Simulation summary

According to PBEsol, LaSb2O4Cl (P4/mmm) has a volume of the unit cell (Z = 1) of 129.6 Å³.
At the SevenNet-0 (machine-learned potential) level, AlV3O6 (Cm) shows a volume of the unit cell (Z = 2) of 211.3 Å³.
According to r2SCAN, Ca3Ag3Sb2As (P-62m) has a volume of the unit cell (Z = 1) of 214.3 Å³.
At the r2SCAN+rVV10 level, RuW3Ni2Ag2Al8 (Fmmm) shows a volume of the unit cell (Z = 4) of 910.9 Å³.
According to rev-vdW-DF2, Ti2WGe2 (P4/mbm) has a volume of the unit cell (Z = 2) of 156.6 Å³.
According to r2SCAN, Ba3P2O2Te6 (P-3m1) has a volume of the unit cell of 455.8 Å³ and a number of atoms in the cell of 13.
According to r2SCAN, rubidium calcium hydride (Pm-3m) has a volume of the unit cell (5 atoms) of 92.27 Å³.
According to PET-OMAD-S (machine-learned potential), Hf2ZrSiO8 (Cm) has a volume of the unit cell of 295.8 Å³ and a number of formula units Z of 2.